DFT results

Heusler NbCo$_{2}$Sn by DFT-r2SCAN (remark: doubtful: two programs disagree under PBEsol) → optical constant k at λ = 589 nm 2.641